- Pd2Ge–SiGe(100) interface: DFT-r2SCAN interface energy 0.79 J/m²
- NbIr on InGaP2(110): DFT-r2SCAN interface energy -0.02 J/m²
- Sc3In–CdTe(001) interface: DFT-r2SCAN interface energy -0.74 J/m²
- Li–BeTe(001) interface: DFT-r2SCAN interface energy -2.70 J/m²
- ZrB12–ZnO(000-1) interface: DFT-r2SCAN interface energy -0.49 J/m²
- LaPt5–AlN(000-1) interface: DFT-r2SCAN interface energy 1.33 J/m²
- VPt3 on SiGe(001): DFT-r2SCAN interface energy -0.56 J/m²
- NbPt2–SiGe(100) interface: DFT-r2SCAN interface energy 0.33 J/m²
- VP–β-Ga2O3(100) interface: DFT-r2SCAN interface energy 1.86 J/m²
- Cr3Ge–AlP(110) interface: DFT-r2SCAN interface energy 1.73 J/m²
- PtGe2 on CdSe(10-10): DFT-r2SCAN interface energy 0.986 J/m²
- Mg2Y–Si(100) interface: DFT-r2SCAN interface energy -0.55 J/m²
- NbIr–AlN(0001) interface: DFT-r2SCAN interface energy 2.15 J/m²
- Nb3Au–α-Ga2O3(11-20) interface: DFT-r2SCAN interface energy -1.86 J/m²
- Cu–H-terminated diamond(110) interface: DFT-r2SCAN interface energy 0.78 J/m²
- Ir–ZnTe(001) interface: DFT-r2SCAN interface energy 1.23 J/m²
- Au3Cu–Si(111) interface: DFT-r2SCAN interface energy 0.51 J/m²
- YGe on Si(111): DFT-r2SCAN interface energy 0.66 J/m²
- Ru2Si–CdSe(000-1) interface: DFT-r2SCAN interface energy 1.19 J/m²
- HfAl3 on Ga2AsP(110): DFT-r2SCAN interface energy 1.18 J/m²
- Cr3Si–Si(100) interface, with Al segregation: DFT-r2SCAN interface energy 1.70 J/m²
- RhSi on Si(110), with segregated Pd: DFT-r2SCAN interface energy 0.87 J/m²
- La2Sn5–AlGaN2(10-10) interface: DFT-r2SCAN interface energy 1.04 J/m²
- TiCu2Al on ZnTe(001): DFT-r2SCAN interface energy 0.94 J/m²
- YPt3–GaN(000-1) interface: DFT-r2SCAN interface energy 1.18 J/m²
- ErGa2 on AlGaN2(000-1): DFT-r2SCAN interface energy 0.85 J/m²
- CaAg on Ge(001): DFT-r2SCAN interface energy -0.90 J/m²
- Pd2Si–BeTe(110) interface: DFT-r2SCAN interface energy 1.21 J/m²
- Rh2Sb on Si(001): DFT-r2SCAN interface energy -0.63 J/m²
- SrGe on SiGe(110): DFT-r2SCAN interface energy 0.62 J/m²
- TaC–GaN(10-10) interface: DFT-r2SCAN interface energy 1.63 J/m²
- Nb2Se3–4H-SiC(0001) interface: DFT-r2SCAN interface energy 2.01 J/m²